DFT results

Compound & Symmetry & Case & Functional & Remark & Result \\
\hline
AlAu4Ba2Zn3 & P-4m2, No. 115 & - & DFT-r2SCAN & - & N_5d(EF) of Ba in states/(eV·Ba atom) 0.62; N_5d(EF) of Au in states/(eV·Au atom) 0.054; N_3d(EF) of Zn in states/(eV·Zn atom) 0.005; N_3p(EF) of Al in states/(eV·Al atom) 0.91 \\
AlCs24O24Pr7 & Cm, No. 8 & - & DFT-PBEsol & 4f levels left out & computed band gap 1.95 eV \\
C14H12CdN4OS2 & C2/c, No. 15 & - & r2SCAN+rVV10 & - & compression modulus 19 GPa \\
Ir2Mg2RhZn5 & P4/mbm, No. 127 & - & DFT-r2SCAN & - & E_form -0.31 eV per atom \\
Al3RhY2 & P63/mmc, No. 194 & - & DFT-r2SCAN & - & density of states at the Fermi energy 0.54 per eV per atom \\
RhSn & P213 & holes & HSE06 + SOC & - & maximum S²σ/τ at 300 K 8.5 ×10¹⁰ W/(m K² s); maximum S²σ/τ at 600 K 26 ×10¹⁰ W/(m K² s); maximum S²σ/τ at 900 K 35 ×10¹⁰ W/(m K² s) \\
melt-quenched amorphous GeSbSe (atomic ratio Ge:Sb:Se = 31:7:62) & - & - & r2SCAN+rVV10 & a learned potential made the glass; this method failed its lab check; its conductivities tend to be low & κAF at 100 K 0.133 W/m-K; κAF at 150 K 0.142 W/m-K; κAF at 200 K 0.146 W/m-K; κAF at 250 K 0.149 W/m-K; κAF at 400 K 0.151 W/m-K; κAF at 500 K 0.152 W/m-K \\
As4GeSiZn2 & I-4, No. 82 & - & DFT-r2SCAN & - & largest thickness-shear coupling k² 0.2 %; maximum e31,f 0.16 C/m²; maximum harvesting FOM (e31,f)²/(ε_0ε_r) 0.2 GPa \\
C15H13Cl2CoN5S & P-1 & - & r2SCAN+rVV10 & - & unsigned quadrupole coupling constant (QCC) of S 37.2 MHz; highest S NQR frequency 18.8 MHz \\
AlBa2Te4 & P21/m, No. 11 & - & r2SCAN+rVV10 & - & compression modulus 30 GPa \\
GaAl2N3 & Cc & at 300 K & DFT-r2SCAN & - & median mean free path of heat carriers 410 nm; median group speed of heat-conducting phonon modes 5.5 km/s; median heat-carrier lifetime 69 ps \\
Ca2Ga3Pt4Zr & P-4m2, No. 115 & - & DFT-r2SCAN & - & number of 4d electrons per zirconium atom in filled states 3.0; EF-referenced center of mass of the occupied Zr 4d partial DOS -2.80 eV; number of 5d electrons per platinum atom in filled states 9.0; EF-referenced center of mass of the occupied Pt 5d partial DOS -3.78 eV; number of 4s electrons per gallium atom in filled states 1.3; EF-referenced center of mass of the occupied Ga 4s partial DOS -6.96 eV \\
Ag2GeHgTe4 & I-42m, No. 121 & - & r2SCAN+rVV10 & - & G-modulus 13.1 GPa; Young's modulus (Y) 36.0 GPa; Poisson coefficient 0.37; density 6.56 g/cc; bulk modulus under hydrostatic loading 45.6 GPa; universal anisotropy index A^U 0.99 \\
HfIr2LaZr & I-4m2, No. 119 & - & DFT-r2SCAN & - & electric field gradient Vzz at Zr 9.41 ×10²¹ V/m²; (Vxx − Vyy)/Vzz at the Zr site 0.00; unsigned quadrupole coupling constant (QCC) of Zr 40.0 MHz; highest Zr NQR frequency 12.0 MHz \\
CrMn3Pd12 & P4/mmm, No. 123 & - & DFT-r2SCAN & - & average Cr Bader charge 1.03 e; average Mn Bader charge 0.98 e; average Pd Bader charge -0.33 e \\
HfF4 & P42/m & at 600 K & DFT-r2SCAN & - & upper cut-off frequency enclosing 50% of the integrated spectral thermal conductivity κ(ω) for 100 nm grains 69 cm⁻¹; upper cut-off frequency enclosing 90% of the integrated spectral thermal conductivity κ(ω) for 100 nm grains 148 cm⁻¹ \\
a-CoTaB (atomic ratio Co:Ta:B = 75:20:5) & - & - & DFT-r2SCAN & a learned potential made the glass & density 11.212 g/cc; ⟨CN⟩ 12.26; mean bond distance 2.568 Å; formation energy E_f 0.046 eV per atom \\
Fe3Ta2S8 & Pbam & - & DFT-r2SCAN & - & free-carrier plasma frequency 1.27 eV; square root of the mean-square Fermi velocity 2.93 ×10⁵ m/s; ρ·λ 94.4 ×10⁻¹⁶ Ω m²; ħω_p,min 0.30 eV; ħω_p (max) 2.15 eV; ρλ along the most favorable axis 34.4 ×10⁻¹⁶ Ω m² \\
Co4Fe & I4/m, No. 87 & (110) face, slab thickness = 13.2 Å & DFT-r2SCAN & - & DOS near EF (about ±0.2 eV) 0.790 states/eV per atom; spin polarisation of the electronic states near the Fermi level -66.52 %; highest spin moment of any atom 2.994 μ_B \\
CaScTeSe & R3m & - & DFT-HSE06 & - & computed band gap 0.00 eV \\
Mg2O4Zr & C2/m, No. 12 & positive charge carriers (holes) & HSE06 + SOC & - & 600 K Seebeck coefficient when doped to 1e+18 carriers per cubic centimeter 721 uV/K; 600 K Seebeck coefficient when doped to 1e+19 carriers per cubic centimeter 524 uV/K; 600 K Seebeck coefficient when doped to 1e+20 carriers per cubic centimeter 333 uV/K; 600 K Seebeck coefficient when doped to 1e+21 carriers per cubic centimeter 185 uV/K \\
O7PtRb4Si2 & P-1, No. 2 & - & DFT-r2SCAN & - & r2SCAN band gap without spin-orbit coupling 2.94 eV \\
Al2Mg2MnS6 & C2/m, No. 12 & - & DFT-HSE06 & - & computed band gap 2.34 eV \\
SbTa4 & I4/m, No. 87 & - & DFT-r2SCAN & - & ε2 at 3 eV excluding the intraband (Drude) term 20; ε2 at 5 eV excluding the intraband (Drude) term 16 \\